* rock-salt SrO [Fm-3m]: AFQMC unit cell volume (Z = 4) 136.9 Å³
* Ba2CuPdGe6 [Amm2]: HSE conventional cell volume 429.2 Å³, number of formula units Z 2